Calculated properties

At the r2SCAN+rVV10 level, RbGeTe3 [P-1] shows a nearest neighbours (Ge–Te) of 2.54 Å and a nearest neighbours (Rb–Te) of 3.67 Å.
At the r2SCAN level, the Ho-Mg compound Ho5Mg24 [I-43m, cubic] shows a nearest neighbours (Mg–Mg) of 2.86 Å and a nearest neighbours (Ho–Mg) of 3.22 Å.
According to r2SCAN+rVV10, C5H13N3O3 [P-1, triclinic] has a nearest neighbours (H–N) of 1.02 Å, a nearest neighbours (C–H) of 1.09 Å, a nearest neighbours (O–N) of 1.24 Å and a nearest neighbours (C–N) of 1.31 Å.
According to r2SCAN+U+rVV10, Cs4MnGe3Br12 [Im-3m, cubic] has a nearest neighbours (Mn–Br) of 2.68 Å, a nearest neighbours (Ge–Br) of 2.73 Å and a nearest neighbours (Cs–Br) of 3.87 Å.
At the r2SCAN level, the Ac-Ag-Cd compound AcAg4Cd2 [I4/mmm, tetragonal] shows a nearest neighbours (Ag–Ag) of 2.79 Å, a nearest neighbours (Cd–Cd) of 2.83 Å and a nearest neighbours (Ac–Ag) of 3.20 Å.
At the r2SCAN level, K2ZnSb(SH)S3 [P-1, triclinic] shows a nearest neighbours (H–S) of 1.35 Å, a nearest neighbours (Zn–S) of 2.33 Å, a nearest neighbours (Sb–S) of 2.43 Å and a nearest neighbours (K–S) of 3.23 Å.
At the r2SCAN level, Ce4NiOS6 [P63mc, hexagonal] shows a nearest neighbours (Ni–S) of 2.16 Å, a nearest neighbours (Ce–O) of 2.35 Å and a nearest neighbours (Ce–S) of 2.81 Å.
According to r2SCAN, the La-Sn compound LaSn2 [Cmcm, orthorhombic] has a nearest neighbours (Sn–Sn) of 2.92 Å and a nearest neighbours (La–Sn) of 3.31 Å.
At the r2SCAN level, TiCoCu [I4mm] shows a nearest neighbours (Ti–Co) of 2.51 Å and a nearest neighbours (Co–Cu) of 2.55 Å.
According to r2SCAN, the Cu-Au-Zn compound Cu6Au2Zn [C2/m, monoclinic] has a nearest neighbours (Cu–Cu) of 2.41 Å, a nearest neighbours (Cu–Zn) of 2.50 Å and a nearest neighbours (Au–Zn) of 2.61 Å.
According to r2SCAN+rVV10, C18H10N4O4Zn [P-1] has a nearest neighbours (C–H) of 1.08 Å, a nearest neighbours (C–O) of 1.23 Å, a nearest neighbours (C–N) of 1.32 Å, a nearest neighbours (C–C) of 1.33 Å and a nearest neighbours (Zn–O) of 1.94 Å.
According to r2SCAN, the Ca-Mg-In compound Ca3MgIn3 [C2/m, monoclinic] has a nearest neighbours (Mg–In) of 2.83 Å, a nearest neighbours (In–In) of 2.88 Å and a nearest neighbours (Ca–In) of 3.31 Å.
According to r2SCAN, the potassium bismuth aluminum oxide K2Bi2Al2O7 [P-3m1, trigonal] has a nearest neighbours (Al–O) of 1.74 Å, a nearest neighbours (Bi–O) of 2.05 Å and a nearest neighbours (K–O) of 2.88 Å.
According to r2SCAN+U, SrCaMnWO6 [F-43m, cubic] has a nearest neighbours (W–O) of 1.91 Å, a nearest neighbours (Mn–O) of 2.09 Å, a nearest neighbours (Ca–O) of 2.83 Å and a nearest neighbours (Sr–O) of 2.83 Å.
At the r2SCAN level, K4Mo3O7(O2)4·2H2O [P-1, triclinic] shows a nearest neighbours (O–H) of 0.97 Å, a nearest neighbours (O–O) of 1.45 Å, a nearest neighbours (Mo–O) of 1.70 Å and a nearest neighbours (K–O) of 2.67 Å.
At the r2SCAN+rVV10 level, the cesium rhenium bromide Cs2ReBr6 [Fm-3m, cubic] shows a nearest neighbours (Re–Br) of 2.52 Å and a nearest neighbours (Cs–Br) of 3.76 Å.
According to r2SCAN, Pd4PtCu [P2/m] has a nearest neighbours (Pd–Cu) of 2.69 Å and a nearest neighbours (Pd–Pt) of 2.70 Å.
According to r2SCAN, the Sr-La compound Sr7La [Fm-3m, cubic] has a nearest neighbours (Sr–La) of 4.26 Å and a nearest neighbours (Sr–Sr) of 4.26 Å.
According to r2SCAN, the thulium gold antimonide Tm3Au3Sb4 [I-43d, cubic] has a nearest neighbours (Au–Sb) of 2.77 Å and a nearest neighbours (Tm–Au) of 3.00 Å.
At the r2SCAN level, the erbium rhenium boride ErReB4 [Pbam, orthorhombic] shows a nearest neighbours (B–B) of 1.73 Å, a nearest neighbours (Re–B) of 2.31 Å and a nearest neighbours (Er–B) of 2.64 Å.
According to r2SCAN+rVV10, the lead scandium indium bromide PbScInBr6 [P312, trigonal] has a nearest neighbours (Sc–Br) of 2.66 Å, a nearest neighbours (Pb–Br) of 3.01 Å and a nearest neighbours (In–Br) of 3.23 Å.
According to r2SCAN, the cesium silver gallium fluoride Cs2AgGa3F12 [R-3m, rhombohedral] has a nearest neighbours (Ga–F) of 1.83 Å, a nearest neighbours (Ag–F) of 2.47 Å and a nearest neighbours (Cs–F) of 2.99 Å.
According to r2SCAN, the lanthanum iridium indium germanide La2Ir4InGe3 [P-4m2, tetragonal] has a nearest neighbours (Ir–Ge) of 2.44 Å, a nearest neighbours (Ir–In) of 2.64 Å and a nearest neighbours (La–Ir) of 3.23 Å.
According to r2SCAN+U, Cu2GaAlO2(AsO4)2 [P21] has a nearest neighbours (As–O) of 1.68 Å, a nearest neighbours (Al–O) of 1.75 Å, a nearest neighbours (Ga–O) of 1.82 Å and a nearest neighbours (Cu–O) of 1.94 Å.
At the r2SCAN level, NiRhPt2 [P4/mmm] shows a nearest neighbours (Ni–Pt) of 2.62 Å and a nearest neighbours (Rh–Rh) of 2.72 Å.
At the r2SCAN level, the Ti-Cu-Al compound TiCu3Al2 [P63/mmc, hexagonal] shows a nearest neighbours (Cu–Al) of 2.42 Å and a nearest neighbours (Ti–Cu) of 2.67 Å.
At the r2SCAN+rVV10 level, C22H24N2O6 [P-1] shows a nearest neighbours (H–O) of 0.98 Å, a nearest neighbours (C–H) of 1.09 Å, a nearest neighbours (C–O) of 1.21 Å, a nearest neighbours (C–N) of 1.38 Å and a nearest neighbours (C–C) of 1.39 Å.
At the r2SCAN level, the V-Ru-Ir compound V6RuIr5 [P2/m, monoclinic] shows a nearest neighbours (V–Ir) of 2.63 Å and a nearest neighbours (V–Ru) of 2.64 Å.
According to r2SCAN+rVV10, the rubidium potassium hydride Rb4KH5 [Immm, orthorhombic] has a nearest neighbours (K–H) of 2.86 Å and a nearest neighbours (Rb–H) of 2.92 Å.
At the r2SCAN level, the Ba-Au-In compound BaAu2In5 [C2/m, monoclinic] shows a nearest neighbours (Au–In) of 2.76 Å and a nearest neighbours (Ba–Au) of 3.58 Å.
At the r2SCAN level, Th6AsSe2S3 [C2/m] shows a nearest neighbours (Th–S) of 2.85 Å, a nearest neighbours (Th–As) of 2.97 Å and a nearest neighbours (Th–Se) of 3.00 Å.
According to r2SCAN+rVV10, zinc tetracyanidoborate [P-3m1, trigonal] has a nearest neighbours (C–N) of 1.15 Å, a nearest neighbours (B–C) of 1.58 Å and a nearest neighbours (Zn–N) of 2.11 Å.